Simulation summary

Bi4P3Se [Pm, monoclinic] by DFT (PBEsol) -> lowest optical phonon at the zone centre (negative if imaginary) 39.88 cm⁻¹
rock-salt scandium phosphide [Fm-3m, cubic] by WC+SOC -> density of states within about 0.2 eV of the Fermi level 0.132 states/eV per atom
gallium nitride, B_Ga–Mg_Ga pair by r2SCAN meta-GGA -> transition level above valence band (0/-1) 0.12 eV
Sr2CoInO5 [Cmc21, orthorhombic] by r2SCAN+U -> energy above hull 63 meV/atom, density 5.83 g/cm³
ThAl2 [P6/mmm], spin-orbit: if heavy by the Boltzmann equation for a metal (r2SCAN, scaled by Ziman's formula, with PBEsol's spin-orbit correction) -> phonon-limited resistivity at 77 K by Ziman's formula in r2SCAN, with any correction for spin-orbit coupling 3.71 μΩ cm
YAu in contact with AlGaAs2(001) by r2SCAN meta-GGA -> interface energy -0.43 J/m²
potassium fluoride [Fm-3m, cubic] by r2SCAN shifted to the HSE06 gap -> refractive index at long wavelengths 1.39, electronic permittivity 1.94, refractive index at 589 nm 1.40, Abbe number 100, onset of direct absorption at 1 per μm 8.27 eV, calculated onset above band gap 0.01 eV [lab value: refractive index = 1.36 (rocksalt, single crystal), electronic permittivity = 1.85 (square of refractive index)]
Pd3CuS [P21, monoclinic] by r2SCAN meta-GGA -> mean Bader basin volume (Pd) 16.1 Å³, mean Bader basin volume (Cu) 11.4 Å³, mean Bader basin volume (S) 14.9 Å³